First-principles data

According to SevenNet-l3i5+D3(BJ) (machine-learned potential), rhombohedral LiAsO3 (R-3c, No. 167) has a cell volume (hexagonal axes) of 324.7 Å³ and a number of atoms in the cell of 30. According to PBEsol, cubic Cu6PbWSe8 (F-43m, No. 216) has a cell volume (Z = 4) of 1434 Å³. At the PET-OMat-S (machine-learned potential) level, B2 TiPt shows a cell volume of 32.05 Å³ and a number of formula units Z of 1. At the PBEsol level, Cu4Ge2SeSTe4 (Cm) shows a cell volume of 571.7 Å³ and a number of atoms in the cell of 24.